Computed values

Ti2MnFe (space group P4/mmm) was studied in r²SCAN, where its average QTAIM charge of Ti equals 1.20 e, its average QTAIM charge of Mn equals -1.06 e and its average QTAIM charge of Fe equals -1.35 e.
Within r²SCAN+U, Li4V2OF7 (space group Cm) is found to have an average QTAIM charge of Li of 0.92 e, an average QTAIM charge of V of 1.78 e, an average QTAIM charge of O of -1.30 e and an average QTAIM charge of F of -0.85 e.
La2Co2Sn (space group C2/c) was studied in r²SCAN, where its average QTAIM charge of La equals 1.25 e, its average QTAIM charge of Co equals -0.76 e and its average QTAIM charge of Sn equals -0.97 e.
La3SnSb (space group Cmmm) was studied in r²SCAN+rVV10, where its average QTAIM charge of La equals 1.14 e, its average QTAIM charge of Sn equals -1.74 e and its average QTAIM charge of Sb equals -1.69 e.
Within r²SCAN+rVV10, C12H38CuN16O12 (space group P-1) is found to have an average QTAIM charge of Cu of 1.09 e, an average QTAIM charge of C of 0.98 e, an average QTAIM charge of O of -0.93 e, an average QTAIM charge of N of -1.01 e and an average QTAIM charge of H of 0.38 e.
Within r²SCAN, MgHfRhIr (space group F-43m) is found to have an average QTAIM charge of Mg of 1.60 e, an average QTAIM charge of Hf of 1.75 e, an average QTAIM charge of Rh of -1.31 e and an average QTAIM charge of Ir of -2.04 e.
Tl2NiVF6 (space group Fm-3m) was studied in r²SCAN+U, where its average QTAIM charge of Tl equals 0.88 e, its average QTAIM charge of Ni equals 1.51 e, its average QTAIM charge of V equals 1.63 e and its average QTAIM charge of F equals -0.82 e.
Co2VAl (space group Fm-3m) was studied in r²SCAN, where its average QTAIM charge of Co equals -1.45 e, its average QTAIM charge of V equals 1.03 e and its average QTAIM charge of Al equals 1.87 e.
Na2Cu2ThS4 (space group C2/m) was studied in r²SCAN, where its average QTAIM charge of Na equals 0.88 e, its average QTAIM charge of Cu equals 0.42 e, its average QTAIM charge of Th equals 2.27 e and its average QTAIM charge of S equals -1.22 e.
Ra2NiSb2 (space group C2/m) was studied in r²SCAN+rVV10, where its average QTAIM charge of Ra equals 1.28 e, its average QTAIM charge of Ni equals -0.41 e and its average QTAIM charge of Sb equals -1.08 e.
Li8SiO6 (space group P63cm) was studied in r²SCAN, where its average QTAIM charge of Li equals 0.88 e, its average QTAIM charge of Si equals 3.29 e and its average QTAIM charge of O equals -1.72 e.
Within r²SCAN, TiAuZn (space group P-6m2) is found to have an average QTAIM charge of Ti of 1.36 e, an average QTAIM charge of Au of -1.29 e and an average QTAIM charge of Zn of -0.07 e.
Within r²SCAN, La3Zn4In7 (space group C2/m) is found to have an average QTAIM charge of La of 1.38 e, an average QTAIM charge of Zn of -0.40 e and an average QTAIM charge of In of -0.36 e.
manganese(II) tetrafluoroborate (Mn(BF4)2) (space group C2/m) was studied in r²SCAN+U+rVV10, where its average QTAIM charge of Mn equals 1.71 e, its average QTAIM charge of B equals 2.52 e and its average QTAIM charge of F equals -0.84 e.
BaH2Cl4 (space group Fddd) was studied in r²SCAN+rVV10, where its average QTAIM charge of Ba equals 1.63 e, its average QTAIM charge of H equals 0.44 e and its average QTAIM charge of Cl equals -0.63 e.
Ca3Y9Al18CrSiO48 (space group P1) was studied in r²SCAN+U, where its average QTAIM charge of Ca equals 1.60 e, its average QTAIM charge of Y equals 2.26 e, its average QTAIM charge of Al equals 2.57 e, its average QTAIM charge of Cr equals 2.26 e, its average QTAIM charge of Si equals 3.30 e and its average QTAIM charge of O equals -1.60 e.
Within r²SCAN, Mg6Ag5Al (space group Immm) is found to have an average QTAIM charge of Mg of 1.55 e, an average QTAIM charge of Ag of -1.61 e and an average QTAIM charge of Al of -1.24 e.
Within r²SCAN, Ba2LaIrO6 (space group C2/m) is found to have an average QTAIM charge of Ba of 1.58 e, an average QTAIM charge of La of 2.05 e, an average QTAIM charge of Ir of 2.06 e and an average QTAIM charge of O of -1.21 e.
Within r²SCAN, Y3ScMg4 (space group P4/mmm) is found to have an average QTAIM charge of Y of 1.00 e, an average QTAIM charge of Sc of 0.88 e and an average QTAIM charge of Mg of -0.97 e.
Within r²SCAN+rVV10, calcium zirconium selenide (CaZrSe3) (space group Pnma) is found to have an average QTAIM charge of Ca of 1.53 e, an average QTAIM charge of Zr of 2.05 e and an average QTAIM charge of Se of -1.19 e.
Ca2ZnSn (space group Fm-3m) was studied in r²SCAN, where its average QTAIM charge of Ca equals 1.33 e, its average QTAIM charge of Zn equals -0.78 e and its average QTAIM charge of Sn equals -1.88 e.
BaW6O18 (space group C2/m) was studied in r²SCAN+U, where its average QTAIM charge of Ba equals 1.68 e, its average QTAIM charge of W equals 3.17 e and its average QTAIM charge of O equals -1.15 e.
Within r²SCAN, ruthenium (Ru) (space group Fmm2) is found to have an average QTAIM charge of Ru of 0.00 e.
Within r²SCAN, SrAs2O6 (space group C2/c) is found to have an average QTAIM charge of Sr of 1.72 e, an average QTAIM charge of As of 2.82 e and an average QTAIM charge of O of -1.23 e.